Computed values

When electrons in C3H5LiO2 (space group P21/c) is calculated with HSE06 with spin–orbit coupling, the Seebeck coefficient at 600 K and a carrier concentration of 1e+18 cm⁻³ is -719 μV/K, the Seebeck coefficient at 600 K and a carrier concentration of 1e+19 cm⁻³ is -521 μV/K, the Seebeck coefficient at 600 K and a carrier concentration of 1e+20 cm⁻³ is -323 μV/K and the Seebeck coefficient at 600 K and a carrier concentration of 1e+21 cm⁻³ is -136 μV/K.
We ran HSE06 with spin–orbit coupling on electrons in HgCu2GeSe2S2 (space group Fmm2) and found that its Seebeck coefficient at 600 K and a carrier concentration of 1e+18 cm⁻³ is -317 μV/K, its Seebeck coefficient at 600 K and a carrier concentration of 1e+19 cm⁻³ is -144 μV/K and its Seebeck coefficient at 600 K and a carrier concentration of 1e+20 cm⁻³ is -67 μV/K.
We ran r2SCAN with spin–orbit coupling on holes in Ba5As2OS (space group Cmc2_1) (remark: The undoped crystal's own electrons and holes change the coefficient by 10 μV/K or more up to 10¹⁸ per cm³ at 900 K, and the second set's often at heavier doping and lower temperature too. Those values hang on the gap, and on giving electrons and holes the same relaxation time. r2SCAN usually makes a gap too narrow. HSE06 gives these bands a gap of 1.12 eV) and found that its Seebeck coefficient at 600 K and a carrier concentration of 1e+18 cm⁻³ is 512 μV/K, its Seebeck coefficient at 600 K and a carrier concentration of 1e+19 cm⁻³ is 316 μV/K, its Seebeck coefficient at 600 K and a carrier concentration of 1e+20 cm⁻³ is 138 μV/K and its Seebeck coefficient at 600 K and a carrier concentration of 1e+21 cm⁻³ is 47 μV/K.
We ran HSE06 with spin–orbit coupling on holes in β-sodium disulphide (space group P6_3/mmc) and found that its Seebeck coefficient at 600 K and a carrier concentration of 1e+18 cm⁻³ is 765 μV/K, its Seebeck coefficient at 600 K and a carrier concentration of 1e+19 cm⁻³ is 567 μV/K, its Seebeck coefficient at 600 K and a carrier concentration of 1e+20 cm⁻³ is 370 μV/K and its Seebeck coefficient at 600 K and a carrier concentration of 1e+21 cm⁻³ is 183 μV/K.
When holes in Mo2Se3S (space group P3m1) is calculated with HSE06 with spin–orbit coupling, the Seebeck coefficient at 600 K and a carrier concentration of 1e+18 cm⁻³ is 574 μV/K, the Seebeck coefficient at 600 K and a carrier concentration of 1e+19 cm⁻³ is 377 μV/K, the Seebeck coefficient at 600 K and a carrier concentration of 1e+20 cm⁻³ is 194 μV/K and the Seebeck coefficient at 600 K and a carrier concentration of 1e+21 cm⁻³ is 71 μV/K.
When electrons in silver indium disulfide (AgInS2) (space group R-3m) is calculated with HSE06 with spin–orbit coupling, the Seebeck coefficient at 600 K and a carrier concentration of 1e+18 cm⁻³ is -532 μV/K, the Seebeck coefficient at 600 K and a carrier concentration of 1e+19 cm⁻³ is -336 μV/K and the Seebeck coefficient at 600 K and a carrier concentration of 1e+20 cm⁻³ is -152 μV/K.
We ran r2SCAN with spin–orbit coupling on electrons in GaCuCOCl4 (space group P-1) and found that its Seebeck coefficient at 600 K and a carrier concentration of 1e+18 cm⁻³ is -721 μV/K, its Seebeck coefficient at 600 K and a carrier concentration of 1e+19 cm⁻³ is -523 μV/K, its Seebeck coefficient at 600 K and a carrier concentration of 1e+20 cm⁻³ is -325 μV/K and its Seebeck coefficient at 600 K and a carrier concentration of 1e+21 cm⁻³ is -130 μV/K.
When electrons in zinc telluride (ZnTe) (space group P6_3mc) is calculated with r2SCAN with spin–orbit coupling, the Seebeck coefficient at 600 K and a carrier concentration of 1e+18 cm⁻³ is -322 μV/K, the Seebeck coefficient at 600 K and a carrier concentration of 1e+19 cm⁻³ is -158 μV/K and the Seebeck coefficient at 600 K and a carrier concentration of 1e+20 cm⁻³ is -122 μV/K.